Calculated properties

When VCrCo2Si2 (P21/m) is calculated with DFT-PBEsol, the bulk modulus is 216 GPa.